First-principles data

* Hg8SSe7 [P3m1]: Stillinger-Weber (force field) unit-cell volume 443.8 Å³, number of formula units Z 1
* Cu$_{4}$S$_{3}$ [P6$_{3}$/m]: DFT-r2SCAN cell volume V 267.7 Å³, number of atoms in the cell 14
* Ag$_{2}$ZrHf [P4mm]: DFT-PBEsol conventional cell volume 76.39 Å³, number of formula units Z 1
* Au$_{2}$Cu$_{5}$ [C2/m]: DFT-r2SCAN cell volume (Z = 2) 186.1 Å³
* Ti4In2C [I41/amd]: DFT-PBEsol conventional cell volume (28 atoms) 445.0 Å³
* RhRu [R$\bar{3}$m]: DFT-PBEsol conventional cell volume (hexagonal axes) 161.1 Å³, number of formula units Z 6
* In$_{2}$CuSe$_{4}$ [I$\bar{4}$]: r2SCAN+rVV10 unit cell volume 360.4 Å³, number of formula units Z 2, volume per atom 25.74 Å³
* rock-salt BaTe [Fm-3m]: DFT (LDA) conventional cell volume (Z = 4) 324.5 Å³